[r²SCAN] Rh₂LaSb₂ [#129]: logarithmic volume derivative of the magnetic moment = 2.30, bulk modulus = 122 GPa
[r²SCAN] VSi₂C₃ [#156]: net magnetization = 0.16 Bohr magnetons per atom